Q: What does r2SCAN meta-GGA give for BaNi3Sn2 [P63/mmc]?
A: The Vzz at the Ba nucleus is -7.35 ×10²¹ V/m², the Ba-site field-gradient asymmetry parameter is 0.00, the Ba quadrupolar coupling constant CQ (absolute value) is 41.9 MHz, the max. NQR freq. (Ba) is 21.0 MHz, the Vzz at the Sn nucleus is -2.23 ×10²¹ V/m² and the Sn-site field-gradient asymmetry parameter is 0.00.

Q: What does r2SCAN+rVV10 give for Sr2PtP [P21/m]?
A: The Fermi-level DOS projected onto Sr 4d orbitals (per eV per Sr atom) is 0.50, the Fermi-level DOS projected onto Pt 5d orbitals (per eV per Pt atom) is 0.19 and the Fermi-level DOS projected onto P 3p orbitals (per eV per P atom) is 0.33.

Q: What does AM05 give for Mg2YPd2 [I4/mmm]?
A: The computed energy band gap is 0.00 eV.

Q: What does r2SCAN meta-GGA give for Pt3In7 [Im-3m]?
A: The imaginary part of the interband dielectric function at 3 eV is 16 and the imaginary part of the interband dielectric function at 5 eV is 6.1.

Task: estimate the r2SCAN meta-GGA result for HfTi2Mo [Immm].
Answer: imaginary part of the interband dielectric function at 3 eV 18 and imaginary part of the interband dielectric function at 5 eV 9.7

Q: What does r2SCAN with HSE06 band edges give for a RuAl contact to ZnO(0001) (remark: this method failed its lab check)?
A: The electron injection barrier is -0.63 eV and the hole injection barrier is 3.13 eV.

Task: estimate the r2SCAN with spin–orbit coupling result for electron carriers in Cu2CdSnTeSe3 [Cm] (remark: The undoped crystal's own electrons and holes change the coefficient by 10 μV/K or more up to 10¹⁸ per cm³ at 300 K, up to 10¹⁹ at 600 K and up to 10¹⁹ at 900 K, and the second set's often at heavier doping and lower temperature too. Those values hang on the gap, and on giving electrons and holes the same relaxation time. r2SCAN usually makes a gap too narrow. HSE06 gives these bands a gap of 0.53 eV).
Answer: Seebeck coefficient (1e+18 cm⁻³ doping, 600 K) -85 μV/K, Seebeck coefficient (1e+19 cm⁻³ doping, 600 K) -123 μV/K and Seebeck coefficient (1e+20 cm⁻³ doping, 600 K) -89 μV/K

Task: estimate the r2SCAN+rVV10 result for Sc6SnTe5 [C2/m].
Answer: occupation n_3d per Sc atom 1.9, DOS-weighted average of E − EF over occupied Sc 3d states -2.76 eV, occupation n_5s per Sn atom 1.4, DOS-weighted average of E − EF over occupied Sn 5s states -8.04 eV, occupation n_5p per Sn atom 3.4 and DOS-weighted average of E − EF over occupied Sn 5p states -2.35 eV

Q: What does r2SCAN meta-GGA give for the (100) surface of CaMgNi4 [F-43m] (ending in half a plane of Ni over Mg)?
A: The E_vac − EF is 4.07 eV.

Task: estimate the r2SCAN meta-GGA result for CaNiCu2 [R-3m].
Answer: absorption cross section per unit volume of a small sphere in water from 400 to 700 nm 19 μm²/μm³ and absorption cross section per unit volume of a small sphere in water from 700 to 1350 nm 6.4 μm²/μm³

Q: What does r2SCAN meta-GGA give for Rh2Pt4Cu3 [C2/m]?
A: The bulk resistivity times mean free path along the axis where the product is largest is 21.5 ×10⁻¹⁶ Ω m².

Q: What does SevenNet-0 (machine-learned potential) give for Cs3KH4O4 [P1]?
A: The formation energy from the elements is -1.33 eV/atom.

Q: What does DFT (PBEsol) give for Ba2CoNi3P8 [P-4m2]?
A: The formation energy from the elements is -0.74 eV/atom.

Q: What does r2SCAN+rVV10 give for CsPbScI6 [P312]?
A: The volume is 49.0 Å³ per atom.

Q: What does r2SCAN meta-GGA give for Zr2Ti2C3N [R-3m]?
A: The formation energy from the elements is -1.23 eV/atom.

Task: estimate the r2SCAN meta-GGA result for CsTiON [Pca21].
Answer: computed energy band gap 2.77 eV

Task: estimate the r2SCAN+U result for monoclinic erbium nickelate (remark: 4f levels left out).
Answer: energy above hull (E_hull) 0.0 meV per atom, D_calc 8.77 g/cm³ and total magnetization excluding 4f moments 1 μB per formula unit

Task: estimate the Stillinger-Weber (force field) result for Cd5HgZn2S8 [P3m1] (remark: without LO-TO splitting).
Answer: highest Γ-point phonon frequency 443 cm⁻¹

Q: What does r2SCAN meta-GGA give for La2IrSi2 [C2/m]?
A: The avg. Bader vol. (La) is 22.7 Å3, the avg. Bader vol. (Ir) is 27.1 Å3 and the avg. Bader vol. (Si) is 22.2 Å3.

Task: estimate the r2SCAN shifted to the HSE06 gap result for Na3Al(PO4)2 [C2/m].
Answer: long-wavelength refractive index 1.58, ion-clamped dielectric constant 2.49, RI at 589 nm 1.59, birefringence in the long-wavelength limit 0.007, Δn at 589 nm 0.007 and Abbe number Vd 86

Q: What does r2SCAN meta-GGA give for Ca3RhGa3Ge2 [P-62m]?
A: The L* is 78, the CIELAB red-green coordinate a* is -6, the CIELAB b* is 4 and the C*ab is 7.

Task: estimate the r2SCAN meta-GGA result for a neutral Nb-on-In antisite defect (Nb_In) in Nb4InSiC2 [P-6m2] (32-atom cell).
Answer: D(E) averaged from about 0.4 eV below to about 0.4 eV above EF 0.418 states/eV per atom

Task: estimate the r2SCAN meta-GGA result for Mo3Cr3Si2 [R32].
Answer: bare plasma frequency ωpl 4.62 eV, rms band velocity at the Fermi level 4.49 ×10⁵ m/s, resistivity–mean free path product (ρλ) 10.5 ×10⁻¹⁶ Ω m², minimum plasma frequency 4.61 eV, largest principal value of ωp 4.62 eV and ρ × λ (best axis) 10.5 ×10⁻¹⁶ Ω m²

Q: What does Boltzmann equation in the hybrid HSE06 give for dinickel orthosilicate (Ni2SiO4) [Fd-3m] (remark: without scattering by spins)?
A: The lattice thermal conductivity anisotropy ratio κ_max/κ_min at 300 K (BTE, HSE06) is 1.00, the lowest principal lattice thermal conductivity κ_lat at T = 300 K with the HSE06 hybrid functional is 26.1 W/(m K) and the orientationally averaged κph at T = 300 K from the BTE with HSE06 force constants is 26.12 W/(m K).

Task: estimate the r2SCAN+rVV10 result for RaSnAs2 [I4/mcm].
Answer: volume 29.7 Å³ per atom

Q: What does r2SCAN meta-GGA give for KNiPuS3 [Cmcm]?
A: The formation energy from the elements is -1.49 eV/atom.

Q: What does r2SCAN+rVV10 give for GeTeSe [P1]?
A: The ratio of bulk modulus to shear modulus is 2.26, the longitudinal sound velocity is 2.66 km/s, the speed of sound (transverse waves) is 1.40 km/s, the average elastic wave velocity vm is 1.57 km/s, the TD is 149 K and the minimal lattice thermal conductivity (k_min) is 0.31 W/(m K).

Q: What does r2SCAN+rVV10 with HSE06 band edges give for a Sb self-interstitial (Sb_i) in Al2SbAs [P-4m2]?
A: The triple donor level (3+/2+) above Ev is 0.23 eV, the triple donor level (3+/2+) below Ec is 1.10 eV, the donor level (+/0) above Ev is 0.53 eV and the donor ionization energy (+/0) is 0.80 eV.

Task: estimate the HSE06+BSE result for CaRhO6Br [P312] (-2.4% biaxial strain in the (0001) plane).
Answer: lowest optically allowed excitonic transition energy 2.174 eV

Q: What does r2SCAN+rVV10 give for CsNaPtAs2 [Cmcm]?
A: The energy above hull (E_hull) is 38 meV per atom, the cohesion energy is 3.43 eV/atom, the D_calc is 6.25 g/cm³ and the energy of formation including the spin-orbit interaction is -0.582 eV/atom.

Q: What does r2SCAN meta-GGA give for Y4Se7 [P-42m]?
A: The DOS at the Fermi level is 0.12 per eV per atom.

Task: estimate the r2SCAN with spin–orbit coupling result for p-type conduction in MgPd2PtO6 [Cmmm] (remark: The undoped crystal's own electrons and holes change the coefficient by 10 μV/K or more up to 10²⁰ per cm³ at 300 K, up to 10²⁰ at 600 K and up to 10²¹ at 900 K, and the second set's often at heavier doping and lower temperature too. Those values hang on the gap, and on giving electrons and holes the same relaxation time. r2SCAN usually makes a gap too narrow. HSE06 gives these bands a gap of 0.32 eV).
Answer: Seebeck coefficient (1e+18 cm⁻³ doping, 600 K) 98 μV/K, Seebeck coefficient (1e+19 cm⁻³ doping, 600 K) 100 μV/K, Seebeck coefficient (1e+20 cm⁻³ doping, 600 K) 117 μV/K and Seebeck coefficient (1e+21 cm⁻³ doping, 600 K) 104 μV/K